Calculated properties

Compound & Symmetry & Method & Result & measured \\
\hline
Ti₄GeSi₃ & P2₁/m, No. 11 & DFT-r2SCAN & mean linear thermal expansion (1000 K) 10.1 ppm/K; mean linear thermal expansion (1300 K) 10.2 ppm/K & - \\
chalcopyrite BeSnAs₂ & I4̄2d, No. 122 & DFT-r2SCAN & mean linear thermal expansion (1000 K) 7.9 ppm/K; mean linear thermal expansion (1300 K) 8.0 ppm/K & - \\
SrZnO2 & Pnma & DFT-r2SCAN & mean linear thermal expansion (100 K) 5.9 ppm/K; mean linear thermal expansion (200 K) 9.8 ppm/K; mean linear thermal expansion (300 K) 11.3 ppm/K; mean linear thermal expansion (400 K) 12.1 ppm/K; mean linear thermal expansion (500 K) 12.4 ppm/K; mean linear thermal expansion (700 K) 12.8 ppm/K & - \\
TiPtSi & Pnma, No. 62 & DFT-r2SCAN & mean linear thermal expansion (1000 K) 9.4 ppm/K; mean linear thermal expansion (1300 K) 9.5 ppm/K & - \\
W & Im-3m & DFT-r2SCAN & mean linear thermal expansion (1000 K) 4.4 ppm/K; mean linear thermal expansion (1300 K) 4.5 ppm/K & - \\
Sc₃Co₂Si₃ & Cmcm, No. 63 & DFT-r2SCAN & mean linear thermal expansion (100 K) 4.1 ppm/K; mean linear thermal expansion (200 K) 7.5 ppm/K; mean linear thermal expansion (300 K) 8.7 ppm/K; mean linear thermal expansion (400 K) 9.2 ppm/K; mean linear thermal expansion (500 K) 9.4 ppm/K; mean linear thermal expansion (700 K) 9.6 ppm/K & - \\
Bi₂(SO₄)₃ & C2/c, No. 15 & DFT-r2SCAN & mean linear thermal expansion (100 K) 10.4 ppm/K; mean linear thermal expansion (200 K) 12.8 ppm/K; mean linear thermal expansion (300 K) 13.8 ppm/K; mean linear thermal expansion (400 K) 14.3 ppm/K; mean linear thermal expansion (500 K) 14.6 ppm/K & - \\
pyrite-type NiS₂ & Pa3̄, No. 205 & DFT-r2SCAN & mean linear thermal expansion (100 K) 5.9 ppm/K; mean linear thermal expansion (200 K) 10.1 ppm/K; mean linear thermal expansion (300 K) 11.4 ppm/K; mean linear thermal expansion (400 K) 11.9 ppm/K; mean linear thermal expansion (500 K) 12.2 ppm/K; mean linear thermal expansion (700 K) 12.4 ppm/K & - \\
HgCdTe2 & R3m & r2SCAN+rVV10 & mean linear thermal expansion (1000 K) 4.5 ppm/K; mean linear thermal expansion (1300 K) 4.5 ppm/K & - \\
Ta₅N₆ & P6₃/mcm, No. 193 & DFT-r2SCAN & mean linear thermal expansion (100 K) 2.8 ppm/K; mean linear thermal expansion (200 K) 4.5 ppm/K; mean linear thermal expansion (300 K) 5.6 ppm/K; mean linear thermal expansion (400 K) 6.3 ppm/K; mean linear thermal expansion (500 K) 6.6 ppm/K; mean linear thermal expansion (700 K) 7.0 ppm/K & - \\
Hf5BN4 & I4/m & DFT-r2SCAN & mean linear thermal expansion (100 K) 3.2 ppm/K; mean linear thermal expansion (200 K) 5.3 ppm/K; mean linear thermal expansion (300 K) 6.5 ppm/K; mean linear thermal expansion (400 K) 7.1 ppm/K; mean linear thermal expansion (500 K) 7.4 ppm/K; mean linear thermal expansion (700 K) 7.7 ppm/K & - \\
Mn₃Co₂₀B₆ & Fm3̄m, No. 225 & DFT-r2SCAN & mean linear thermal expansion (100 K) 6.6 ppm/K; mean linear thermal expansion (200 K) 11.1 ppm/K; mean linear thermal expansion (300 K) 12.8 ppm/K; mean linear thermal expansion (400 K) 13.7 ppm/K; mean linear thermal expansion (500 K) 14.1 ppm/K; mean linear thermal expansion (700 K) 14.7 ppm/K & - \\
beta-MoGe₂ & I4/mmm, No. 139 & DFT-r2SCAN & mean linear thermal expansion (1000 K) 10.2 ppm/K; mean linear thermal expansion (1300 K) 10.3 ppm/K & - \\
hexagonal NbB₂ & - & DFT-r2SCAN & mean linear thermal expansion (100 K) 2.4 ppm/K; mean linear thermal expansion (200 K) 4.8 ppm/K; mean linear thermal expansion (300 K) 6.4 ppm/K; mean linear thermal expansion (400 K) 7.3 ppm/K; mean linear thermal expansion (500 K) 7.8 ppm/K; mean linear thermal expansion (700 K) 8.4 ppm/K & linear thermal expansion coefficient 8 10⁻⁶/K \\
δ-SrSiO₃ & - & DFT-r2SCAN & mean linear thermal expansion (100 K) 4.5 ppm/K; mean linear thermal expansion (200 K) 7.2 ppm/K; mean linear thermal expansion (300 K) 8.3 ppm/K; mean linear thermal expansion (400 K) 8.9 ppm/K; mean linear thermal expansion (500 K) 9.2 ppm/K; mean linear thermal expansion (700 K) 9.6 ppm/K & - \\
AgCuCdSiS₄ & I4̄, No. 82 & DFT-r2SCAN & mean linear thermal expansion (1000 K) 9.2 ppm/K; mean linear thermal expansion (1300 K) 9.3 ppm/K & - \\